Q: What does PET-OMat-S (machine-learned potential) give for NiCoPd2O4 (space group C2/m)?
A: The cell volume is 175.1 Å³, the number of formula units Z is 2 and the volume per atom is 10.94 Å³.